NiCa$_2$TeO$_6$(0 1 1) surface in P2$_1$/c, #14; r2SCAN+U (remark: may be polar); surface formation energy 1.90 J m-2
alpha-copper(II) orthovanadate(0 0 1) surface in P$\bar{1}$, #2, O termination above O and Cu; r2SCAN; surface formation energy 0.60 J m-2
kesterite ZnAg$_2$SiS$_4$(1 1 0) surface; r2SCAN+rVV10; surface formation energy 0.74 J m-2
CuBO$_2$(1 1 0) surface in I$\bar{4}$2d, #122, 15.2 Å film; HISS (remark: doubtful: it includes the strain energy of another functional's geometry); surface formation energy 0.51 J m-2
Mg$_2$BaSi$_2$(1 0 0) surface in I4/mmm, #139, 11.5 Å film; r2SCAN; surface formation energy 0.98 J m-2
TiGeSb in P4/nmm, (101) surface, ending in Sb over Ge; r2SCAN; surface formation energy 1.15 J m-2
magnesium orthosilicate(1 3 0) surface in Cmc2$_1$, #36; r2SCAN; surface formation energy 0.88 J m-2
lithium zinc arsenide(0 0 1) surface in P4/nmm, #129; r2SCAN; surface formation energy 0.35 J m-2